Simulation summary

With r²SCAN+rVV10, we obtain for BaSnS2 (space group #6) a formation energy relative to the convex hull of 8 meV per atom, an E_coh of 4.48 eV/atom, a mass density of 4.77 g/cm^3 and a formation energy with SOC of -1.518 eV/atom. In experiments on BaSnS2 (monoclinic, P21/c), the density is 4.65 g/cm³ (calculated from X-ray cell). Calculations on electron carriers in Tm2NiAs2 (space group #194) with r²SCAN + SOC (remark: The undoped crystal's own electrons and holes change the coefficient by 10 μV/K or more up to 10²¹ per cm³ at 300 K, up to 10²¹ at 600 K and up to 10²¹ at 900 K, and the second set's often at heavier doping and lower temperature too. Those values hang on the overlap, and on giving electrons and holes the same relaxation time. r2SCAN can close a real gap. In the DFT code and without spin-orbit coupling, HSE06 gives these bands no gap) yield a thermopower S with 1e+18 carriers/cm³ at 300 K of -10 μV K⁻¹, a thermopower S with 1e+19 carriers/cm³ at 300 K of -10 μV K⁻¹, a thermopower S with 1e+20 carriers/cm³ at 300 K of -12 μV K⁻¹ and a thermopower S with 1e+21 carriers/cm³ at 300 K of -19 μV K⁻¹. With r²SCAN with HSE06 band edges, we obtain for antisite magnesium on the tin sublattice in Ag2MgSnS4 (space group #111) (remark: further charges may be stable) a number of unpaired electrons in the 0 charge state of 2, a number of unpaired electrons in the -1 charge state of 1 and a number of unpaired electrons in the -2 charge state of 0.00. Calculations on NaTlAgCl3 (space group #11) with r²SCAN+rVV10 yield a band center ε_3p − E_VBM of occupied Cl states of -1.93 eV.